Computed values

r²SCAN run on Ga2CaSiO6 (C2/c, No. 15) finished: unit cell volume (40 atoms) = 506.0 Å³
HSE run on barium oxide BaO (P6_3/mmc, No. 194) finished: unit cell volume (4 atoms) = 98.68 Å³
r2SCAN+rVV10 run on C13H15FO2 (P-1, No. 2) finished: unit cell volume (62 atoms) = 518.3 Å³, volume per atom = 8.360 Å³
r2SCAN+D3 run on intermetallic Co2VGa (Fm-3m, No. 225) finished: unit cell volume = 184.2 Å³, number of formula units Z = 4, volume per atom = 11.51 Å³
rVV10 run on C8H32N4O16P4 (I-4) finished: unit cell volume (Z = 2) = 1133 Å³
GGA-PBEsol run on intermetallic V5CrMn6 (Immm, No. 71) finished: unit cell volume = 273.6 Å³, number of atoms in the cell = 24, volume per atom = 11.40 Å³
HSE run on ZnCu2GeO4 (P2/c, No. 13) finished: unit cell volume (Z = 2) = 178.2 Å³, volume per atom = 11.14 Å³
GGA-PBE run on K (Im-3m, No. 229) finished: unit cell volume = 146.3 Å³, number of atoms in the cell = 2, volume per atom = 73.13 Å³
HSE run on double perovskite TaInBa2O6 finished: unit cell volume = 569.6 Å³, number of formula units Z = 4
r²SCAN run on intermetallic CaZn6Ga2 (P4/mmm, No. 123) finished: unit cell volume = 150.2 Å³, number of formula units Z = 1
r²SCAN run on K4SiO4 (P4_2/nmc, No. 137) finished: unit cell volume = 301.0 Å³, number of atoms in the cell = 18
AM05 run on strontium silver germanide SrAg2Ge2 (I4/mmm, No. 139) finished: unit cell volume = 208.8 Å³, number of atoms in the cell = 10
GGA-PBEsol run on cadmium oxide CdO (R3m, No. 160) finished: unit cell volume (hexagonal axes) = 293.7 Å³, number of atoms in the cell = 18
BLYP run on LiTiRhPb (F-43m) finished: unit cell volume = 275.5 Å³, number of atoms in the cell = 16, volume per atom = 17.22 Å³
r²SCAN run on calcium magnesium uranium nitride CaMg2UN4 (I4/mmm, No. 139) finished: unit cell volume = 201.1 Å³, number of atoms in the cell = 16, volume per atom = 12.57 Å³
GGA-PBE run on rock-salt NiO (remark: not the ground state; doubtful) finished: unit cell volume (8 atoms) = 74.83 Å³, volume per atom = 9.354 Å³
r²SCAN run on intermetallic VW7 (P4/mmm, No. 123) finished: unit cell volume (8 atoms) = 124.4 Å³
GGA-PBEsol run on ideal β-cristobalite GeO2 finished: unit cell volume = 515.0 Å³, number of atoms in the cell = 24
GGA-PBE run on AlScBN3 (P3m1, No. 156) finished: unit cell volume (12 atoms) = 125.1 Å³, volume per atom = 10.43 Å³
HSE run on intermetallic CuAl3 (C2/m, No. 12) finished: unit cell volume = 120.8 Å³, number of formula units Z = 2
GGA-PBEsol run on Pb2SeSO6 (Pm) finished: unit cell volume (10 atoms) = 150.2 Å³
r²SCAN run on α-KHF2 (I4/mcm, No. 140) finished: unit cell volume (16 atoms) = 212.1 Å³
vdW-DF3-opt2 run on strontium silver antimonide SrAgSb (P-6m2, No. 187) finished: unit cell volume (9 atoms) = 253.2 Å³
LDA run on intermetallic Au2CuIn (P3m1, No. 156) finished: unit cell volume (Z = 1) = 66.40 Å³